Calculations on tetragonal GaSb (space group #136) with GLLB-SC yield a calculated Eg (direct) of 0.254 eV. When GaSb (sphalerite, F-43m) is measured, the band gap is 0.7 eV.